| Formula | Symmetry | System | Functional | Remark | Result |
|---|---|---|---|---|---|
| Sr2CuMnO3S | P4/nmm | - | r²SCAN | - | net magnetic moment μ 0.50 μ_B/atom |
| InAl4Sb5 | Imm2 | - | HSE06 | - | calculated smallest valence-to-conduction band separation at the same k-point 1.68 eV; calculated band gap including spin-orbit coupling 1.41 eV; calculated SOC-corrected minimum direct gap 1.61 eV |
| Ti3Cu2Ga4 | C2/m | - | r²SCAN | - | elastic constant C46 2.3 GPa |
| ScMnRuAl | F-43m | - | r²SCAN | - | maximum integrated spin magnetization within an atomic sphere 3.65 μB |
| Ga7AlSb8 | F-43m | - | r²SCAN + spin-orbit coupling | The undoped crystal's own electrons and holes change the coefficient by 10 μV/K or more up to 10¹⁸ per cm³ at 600 K and up to 10¹⁹ at 900 K, and the second set's often at heavier doping and lower temperature too. Those values, of which some even have their sign reversed, hang on the gap, and on giving electrons and holes the same relaxation time. r2SCAN usually makes a gap too narrow. HSE06 gives these bands a gap of 0.76 eV | intrinsic σ/τ at 300 K 0.00062 ×10¹⁸ per Ω m s; intrinsic σ/τ at 600 K 0.061 ×10¹⁸ per Ω m s; intrinsic σ/τ at 900 K 0.46 ×10¹⁸ per Ω m s |
| Zr3O3N2 | Cm | S on N's site, site 2a at 0.09 0 0.18 | HSE06 | further charges may be stable | (+/0) charge transition level above the VBM 3.84 eV; (+/0) charge transition level below the CBM 0.04 eV |
| In3Al5N8 | Cm | neutral point defect Va_In (site 3 of 3), 48 atoms per supercell | r²SCAN | - | total magnetization of the cell 3 μB; maximum site-projected spin moment 0.601 μB |
| Li3AmS3 | R-3 | - | r²SCAN | - | intraband plasma frequency 0.68 eV; RMS Fermi velocity 1.40 ×10⁵ m/s; product of electrical resistivity ρ and carrier mean free path λ 161 ×10⁻¹⁶ Ω m²; min. plasma freq. 0.67 eV; largest principal value of ωp 0.71 eV; product of bulk resistivity and mean free path (ρ0λ) along the optimal axis 147 ×10⁻¹⁶ Ω m² |
| CsOs2O6 | Fd-3m | - | SCAN | in its own antiferromagnetic order | net magnetic moment μ 0.00 μ_B/atom |
| aluminum tetraoxycarbide | Cmc21 | (001)-plane biaxial strain: +2% | LAK | - | total energy per atom referenced to zero strain 7.811 meV atom⁻¹; average of the two in-plane principal stresses (tension taken as positive) 5.105 GPa |
| Nd2(C2O4)3·6H2O | P-1 | - | r²SCAN+rVV10 | - | distance between the nearest hydrogen and oxygen atoms 0.97 Å; distance between the nearest carbon and oxygen atoms 1.25 Å; distance between the nearest neodymium and oxygen atoms 2.45 Å |
| CaRuO4 | Pbcn | - | r²SCAN and HSE06 | - | largest ωLO among the polar modes 835 cm⁻¹ |
| Mn5FeCo6 | Cmmm | - | r²SCAN | - | average volume per atom 11.5 Å³/atom |
| Rb2KBa2W2O8(AsO4) | P-1 | - | r²SCAN, of the electrons alone, at long wavelengths | - | real part of the refractive index 1.601; birefringence magnitude 0.030 |
| Mn2Ga2Ge | C2/m | - | r²SCAN | - | intraband plasma frequency 3.18 eV; RMS Fermi velocity 4.23 ×10⁵ m/s; product of electrical resistivity ρ and carrier mean free path λ 21.6 ×10⁻¹⁶ Ω m²; min. plasma freq. 2.51 eV; largest principal value of ωp 3.84 eV; product of bulk resistivity and mean free path (ρ0λ) along the optimal axis 14.5 ×10⁻¹⁶ Ω m² |
| Sr8CaCu4Re3O24 | Pm-3m | - | r²SCAN+U | - | μ_0M_s 0.023 T |
| Ca2RhZn3 | P63/mmc | - | r²SCAN | - | maximum ρλ over the transport axes 16.7 ×10⁻¹⁶ Ω m² |
| Ni4GaGe3 | Cm | - | r²SCAN | - | real dielectric function ε1(633 nm) -0.94; imaginary relative permittivity (2nk) at 633 nm 18 |
| Rb2ZrW3O12 | R-3m | - | r²SCAN | - | electron DOS mass mde 5.5 m_e; effective DOS Nc (T = 300 K) 3.2e+20 per cm³; energy separation to the next conduction band 0.00 eV; effective mass of holes 2.9 m_e; density of states effective mass of holes 11 m_e; Nv at 300 K 8.5e+20 per cm³ |
| Ca3MgO4 | Cmmm | - | HSE06+BSE | - | refractive index at 589 nm including excitonic effects 2.012 |
| InCrF4 | C2/m | - | r²SCAN + spin-orbit coupling | - | anisotropy constant K 0.056 MJ/m³; magnetocrystalline anisotropy (MCA) 0.033 meV per magnetic atom; spin-only magnetisation 0.36 T |
| RbTaSe2 | P-6m2 | - | r²SCAN | - | average volume per atom 23.8 Å³/atom |
| RbCd(NO2)3 | R3 | - | r²SCAN+rVV10 | - | formation energy -0.77 eV per atom |
| Sc3GaAl3 | Imm2 | - | r²SCAN | - | maximum ρλ over the transport axes 31.0 ×10⁻¹⁶ Ω m²; spin polarisation of the current 21 % |
| Rb2ZnSi3O8 | P1 | - | r²SCAN | - | formation energy -2.68 eV per atom |
| cesium hexachlorotungstate(V) | R-3 | - | r²SCAN+U+rVV10 | - | distance between the nearest tungsten and chlorine atoms 2.34 Å; distance between the nearest cesium and chlorine atoms 3.60 Å |
| Rh6NiCu | C2/m | - | r²SCAN | - | DOS near EF (about ±0.2 eV) 1.042 states/eV per atom; spin polarization near the Fermi level -18.78 %; maximum site-projected spin moment 0.928 μB |
| Ca3Ga3SbSi2O14 | P321 | mobile electrons | r²SCAN + spin-orbit coupling | - | thermopower at 300 K for a doping level of 1e+18 cm⁻³ -394 μV/K; thermopower at 300 K for a doping level of 1e+19 cm⁻³ -204 μV/K; thermopower at 300 K for a doping level of 1e+20 cm⁻³ -64 μV/K |
| V2H/SiGe(100) Schottky junction | - | - | r²SCAN with HSE06 band edges | this method failed its lab check | Schottky barrier height for electrons 0.61 eV; Schottky barrier height for holes 0.42 eV |
| Zr2As2Te | R-3m | - | r²SCAN+rVV10 | - | density ρ 6.54 g/cm³; E_compound − E_competing phases 68 meV atom⁻¹; cohesive energy per atom 5.21 eV per atom; density of states at the Fermi level 0.47 per eV per atom |
| Mg2HfFeRh4 | P4/mmm | - | r²SCAN | - | density of states at the Fermi level with spin-orbit coupling 0.19 per eV per atom; spin-orbit-corrected cohesive energy E_coh 5.04 eV per atom |
| ZrTiMo2S8 | P-6m2 | - | r²SCAN+D3(BJ) | - | average volume per atom 19.2 Å³/atom |